DFT results

We ran r2SCAN+U ΔSCF, scaled to measurement on tetragonal La₃Si₆N₁₁ (P4bm) (site: La1) and found that its E_abs(Ce³⁺, lowest 4f→5d) is 2.75 eV and its Ce³⁺ 5d → 4f emission band position is 2.41 eV.